First-principles data

Task: estimate the PBEsol result for SnPb4Se5 (I4/mmm).
Answer: conventional cell volume 560.3 Å³ and number of formula units Z 2

Q: What does PBEsol give for Ba2MgInZn2Ga4 (C222)?
A: The volume of the conventional unit cell (20 atoms) is 459.4 Å³ and the volume per atom is 22.97 Å³.

Task: estimate the MACE-MPA-0+D3(BJ) (machine-learned potential) result for AsF3 (Ama2) (remark: doubtful: it relaxed to a cell whose proportions differ from the given one's by over 8%).
Answer: cell volume V (Z = 4) 289.5 Å³

Task: estimate the r²SCAN result for TlMnRhSe3 (Cmcm).
Answer: unit cell volume (24 atoms) 548.9 Å³

Q: What does HSE06 give for Na2MgSiO4 (Pc)?
A: The unit cell volume is 202.7 Å³ and the number of atoms in the cell is 16.

Task: estimate the r²SCAN result for Mg3Ba2O5 (Cmcm).
Answer: unit cell volume (160 atoms) 2315 Å³ and volume per atom 14.47 Å³

Task: estimate the MS-B86bl result for Al6Ga3ZrHf2 (Fmmm).
Answer: unit-cell volume 830.9 Å³ and number of atoms in the cell 48

Task: estimate the LDA result for Ag3PO4 (Cm).
Answer: volume of the conventional unit cell 208.5 Å³, number of atoms in the cell 16 and volume per atom 13.03 Å³

Task: estimate the HSE06 result for Ga3BN2As2 (Cm).
Answer: unit cell volume 233.1 Å³ and number of formula units Z 2

Q: What does PBE+D4 give for TlCsBr3 (Pm-3m)?
A: The unit-cell volume (Z = 1) is 198.1 Å³ and the volume per atom is 39.62 Å³.

Task: estimate the r²SCAN result for wurtzite AlP.
Answer: unit-cell volume (4 atoms) 81.97 Å³ and volume per atom 20.49 Å³

Task: estimate the PBEsol result for Pb3ZrSn2O9 (Cm).
Answer: unit cell volume 420.9 Å³ and number of formula units Z 2